Ca3ScAl8 (R3m) by r2SCAN meta-GGA => bare conduction-electron plasma energy E<sub>p</sub> 4.83 eV, minimum unscreened plasma energy over polarizations 4.62 eV, position of the lowest plasmon resonance 13.73 eV, solar absorptance at zero transmittance 36 %, T<sub>vis</sub> of a 10 nm film 18 %, hyperbolic bandwidth 0.00 eV
Ho3CrB7 (Cmcm) by r2SCAN meta-GGA => bare conduction-electron plasma energy E<sub>p</sub> 2.01 eV, minimum unscreened plasma energy over polarizations 0.83 eV, position of the lowest plasmon resonance 18.83 eV, solar absorptance at zero transmittance 56 %, T<sub>vis</sub> of a 10 nm film 31 %, hyperbolic bandwidth 0.00 eV
YCu<sub>2</sub>As<sub>2</sub>O<sub>4</sub>Se<sub>2</sub> (C2/m, no. 12) by r2SCAN meta-GGA => bare conduction-electron plasma energy E<sub>p</sub> 1.75 eV, minimum unscreened plasma energy over polarizations 0.10 eV, position of the lowest plasmon resonance 0.99 eV, optical transparency window width ΔE above the plasmon 0.91 eV, solar absorptance at zero transmittance 72 %
La<sub>3</sub>IrBiO (P2<sub>1</sub>/m, no. 11) by r2SCAN+rVV10 => bare conduction-electron plasma energy E<sub>p</sub> 2.15 eV, minimum unscreened plasma energy over polarizations 1.36 eV, position of the lowest plasmon resonance 11.60 eV, solar absorptance at zero transmittance 59 %, T<sub>vis</sub> of a 10 nm film 27 %, hyperbolic bandwidth 0.00 eV
MgZn<sub>2</sub>Ga<sub>8</sub> (C2/m, no. 12) by r2SCAN meta-GGA => bare conduction-electron plasma energy E<sub>p</sub> 8.71 eV, minimum unscreened plasma energy over polarizations 8.26 eV, position of the lowest plasmon resonance 13.61 eV, localised surface plasmon Q factor (−ε<sub>1</sub>/ε<sub>2</sub>) for 633 nm light 1.9, solar absorptance at zero transmittance 11 %, T<sub>vis</sub> of a 10 nm film 9 %
Ni3Bi4 (C2/m) by r2SCAN meta-GGA => bare conduction-electron plasma energy E<sub>p</sub> 5.10 eV, minimum unscreened plasma energy over polarizations 3.92 eV, position of the lowest plasmon resonance 16.03 eV, localised surface plasmon Q factor (−ε<sub>1</sub>/ε<sub>2</sub>) for 633 nm light 0.46, solar absorptance at zero transmittance 32 %, T<sub>vis</sub> of a 10 nm film 23 %
YSc<sub>6</sub>S<sub>8</sub> (Fm-3m, no. 225) by r2SCAN meta-GGA => bare conduction-electron plasma energy E<sub>p</sub> 4.47 eV, position of the lowest plasmon resonance 2.20 eV, optical transparency window width ΔE above the plasmon 0.75 eV, localised surface plasmon Q factor (−ε<sub>1</sub>/ε<sub>2</sub>) for 633 nm light 1.3, solar absorptance at zero transmittance 42 %, T<sub>vis</sub> of a 10 nm film 91 %
RuPt<sub>7</sub> (Fm-3m, no. 225) by r2SCAN meta-GGA => bare conduction-electron plasma energy E<sub>p</sub> 4.85 eV, localised surface plasmon Q factor (−ε<sub>1</sub>/ε<sub>2</sub>) for 633 nm light 1.1, solar absorptance at zero transmittance 19 %, T<sub>vis</sub> of a 10 nm film 15 %, absorptive part ε<sub>2</sub> of the interband dielectric function averaged from 800 to 2500 nm 101